Compound	Symmetry	Method	Result
AlSb	-	r²SCAN+D3(BJ)	unit cell volume 232.0 Å³; number of formula units Z 4; volume per atom 28.99 Å³
pyrochlore Lu2V2O7	Fd-3m	DFT-HSE06	cell volume 968.0 Å³; number of atoms in the cell 88; volume per atom 11.00 Å³
MgRh2In	Fm-3m	rSCAN	volume of the conventional unit cell 249.2 Å³; number of formula units Z 4
BiInNbTe5	P1	r²SCAN+rVV10	volume of the unit cell 2115 Å³; number of atoms in the cell 64
Co2PtCu8	C2/m	DFT-PBEsol	volume of the unit cell 255.2 Å³; number of formula units Z 2
Au2MnGe	Pmma	DFT-r2SCAN	conventional cell volume (Z = 2) 141.8 Å³
MgAlH5	C2221	DFT-r2SCAN	cell volume V 248.9 Å³; number of atoms in the cell 28
Pb6S3Se2Te	P2/m	PET-OMat-S (machine-learned potential)	cell volume 354.3 Å³; number of formula units Z 1
Ti5Cu3Ga2	P3m1	DFT-r2SCAN	conventional cell volume 152.6 Å³; number of formula units Z 1
SrSeS	Cc	MACE-MPA-0 (machine-learned potential)	cell volume 338.7 Å³; number of atoms in the cell 12; volume per atom 28.22 Å³
W4Ni3	P6/mmm	BEEF-vdW	cell volume V (Z = 1) 96.72 Å³; volume per atom 13.82 Å³
fluorite-type SnO2	-	DFT-PBE	unit cell volume (12 atoms) 136.6 Å³
ScPb2PS6	Fm-3m	MACE-MPA-0 (machine-learned potential)	cell volume 861.3 Å³; number of formula units Z 4
VSn	I4/mmm	PET-OMat-S (machine-learned potential)	volume of the conventional unit cell 155.7 Å³; number of atoms in the cell 8; volume per atom 19.46 Å³
WAlB4	P6/mmm	MS-PBEl	unit cell volume 52.29 Å³; number of atoms in the cell 6; volume per atom 8.714 Å³
BaCoInO4	P21/c	r²SCAN+U	volume of the conventional unit cell (Z = 4) 368.2 Å³; volume per atom 13.15 Å³